Computed values

At the LDA level, a two-dimensional structure of FGT in P6₃/mmc (2 layers) shows a computed VBM–CBM gap of 0.0 eV.
At the HSE06 level, Fe₂GeO₅ in Pnnm shows a computed VBM–CBM gap of 3.0 eV.
At the HSE06 level, WMoTeSe₃ in P6̄m2 shows a computed VBM–CBM gap of 0.9 eV.
According to HSE06, a (110) thin film of Y₂NiZn (about 10 Å thick, with Sc for the outermost Y) has a computed VBM–CBM gap of 0.0 eV.
According to PBEsol, BaCaMgTe₃ in Cmcm (-1.5% biaxial strain in the (100) plane) has a computed VBM–CBM gap of 1.2 eV.
At the HSE06 level, monoclinic Cr₃S₄ shows a computed VBM–CBM gap of 0.1 eV.
According to HSE06, ThAu4 in C2/m has a computed VBM–CBM gap of 0.0 eV.
According to r²SCAN, RhAuZn in P63/mmc has a computed VBM–CBM gap of 0.0 eV.
At the PBEsol level, CN in Pnnm (-1% uniaxial strain along [010]) shows a computed VBM–CBM gap of 3.8 eV.
According to HSE06, elpasolite cesium silver indium chloride has a computed VBM–CBM gap of 2.6 eV.
At the DD-PBE0 level, C4H12Si in Pnma (at 8 GPa) shows a computed VBM–CBM gap of 9.4 eV.
According to HSE06, Cu₂CoGeSe₄ in I4̄2m has a computed VBM–CBM gap of 1.2 eV.
At the HSE06 level, CuGa₂SbS₂ in I4̄m2 shows a computed VBM–CBM gap of 0.4 eV.
According to HSE06, MgAl2Se2S2 in C2 has a computed VBM–CBM gap of 3.6 eV.
At the HSE06 level, SrAg2NiCl8 in P2/m shows a computed VBM–CBM gap of 0.0 eV.
According to PBEsol+DMFT, ScTi₅Co₆(001) surface in Immm (6.3 Å film) has a computed VBM–CBM gap of 0.0 eV.